Computed values

Task: estimate the vdW-DF2 result for an In_Si center (next to 4 Mo, 1 Si and 4 Ti) in Ti2Mo3Si4 (space group P2_1/c) (1 of 16 replaced).
Answer: DOS within ~0.4 eV of EF 0.733 states/eV per atom

Q: What does HSE give for the (110) surface of LiAlSe2 (space group I-42d) (thickness t = 8.3 Å)?
A: The surface electron affinity χ is 2.94 eV.

Q: What does r²SCAN+U+rVV10 give for Cs2CoBr2F2 (space group C2/m)?
A: The magnetization is 0.19 T.

Q: What does r²SCAN give for CaBiO3 (space group R3)?
A: The electronic part of the relative permittivity (εel) is 4.71, the ionic contribution to the dielectric constant is 13.4, the refractive index (RI) is 2.17, the Δn is 0.013, the sub-bandgap reflectance is 0.136 and the electronic polarizability is 9.78 Å³ per formula unit.

Q: What does r²SCAN give for Sc3Mg2Al (space group P4/mmm)?
A: The formation energy per atom is -0.19 eV/atom.

Task: estimate the DD-RSH-CAM result for a W_Sb center in Ca2Sb2O7 (space group Imma) (4b position, fractional coordinates 0, 0, 0.5) (remark: further charges may be stable).
Answer: transition level ε(+1/0) measured from the VBM 3.86 eV

Task: estimate the PBEsol+SOC result for Fe5Pt2 (space group C2/m) (on the lattice of Fe5Co2).
Answer: DOS within ~0.2 eV of EF 1.139 states/eV per atom, maximum spin magnetic moment on a single atom 2.312 Bohr magnetons and maximum absolute site-resolved orbital moment m_orb 0.055 Bohr magnetons

Task: estimate the r²SCAN result for BeHg3S2Te2 (space group Cm).
Answer: atomic volume 27.3 Å³/atom

Q: What does r²SCAN + SOC give for hole carriers in BaZnSn (space group P6_3/mmc) (remark: The undoped crystal's own electrons and holes change the coefficient by 10 μV/K or more up to 10²⁰ per cm³ at 300 K, up to 10²⁰ at 600 K and up to 10²¹ at 900 K, and the second set's often at heavier doping and lower temperature too. Those values, of which some even have their sign reversed, hang on the overlap, and on giving electrons and holes the same relaxation time. r2SCAN can close a real gap)?
A: The S (300 K, doping 1e+19 cm⁻³) is -6 μV K⁻¹ and the S (300 K, doping 1e+21 cm⁻³) is 14 μV K⁻¹.

Q: What does r²SCAN give for La9In2Ga (space group P4/mmm)?
A: The shortest La–Ga bond length is 3.49 Å, the La–La nearest-neighbor distance is 3.49 Å and the shortest La–In bond length is 3.56 Å.

Q: What does r²SCAN with HSE06 band edges give for a Sr_La center in SrLaGaO4 (space group I4mm)?
A: The zero-phonon line for electron capture in charge state 0 is 3.94 eV, the lattice reorganization energy λ (e⁻ capture, initial q = 0) is 1.09 eV, the average vibrational quantum for electron capture by a centre of charge 0 is 46 meV, the Huang–Rhys factor (lower bound) for electron capture in the 0 charge state is 23.6, the classical electron capture barrier for charge state 0 is 1.88 eV and the vertical emission energy for radiative electron capture by the 0 state is 2.86 eV.

Task: estimate the r²SCAN result for the (0001) surface of SrNi2Rh3 (space group P6/mmm) (ending in 3 Rh over SrNi2 and, on the other side, ending in SrNi2 over 3 Rh).
Answer: mean E_surf 2.06 J m-2 and azimuthally averaged mean surface stress (tensile > 0) 1.3 N/m

Q: What does vdW-DF2 give for KRbGa2F6 (space group P1)?
A: The formation energy per atom is -2.79 eV/atom.

Task: estimate the r²SCAN+D3(BJ) result for C6H3I3 (space group P212121) (at 1.5 GPa) (remark: doubtful).
Answer: CBM effective mass 1.92 m_e

Task: estimate the r²SCAN+rVV10 result for amorphous SiMgPOx (Si:Mg:P = 74:20:6) (remark: a learned potential made the glass; the cells have voids; this method failed its lab check; its conductivities tend to be low).
Answer: κAF at 100 K 0.465 W/mK, κAF at 150 K 0.646 W/mK, κAF at 200 K 0.770 W/mK, κAF at 250 K 0.858 W/mK, κAF at 400 K 1.01 W/mK and κAF at 500 K 1.07 W/mK

Task: estimate the GGA-PBEsol result for CaNiSi (space group Pnma).
Answer: bulk elastic modulus 91 GPa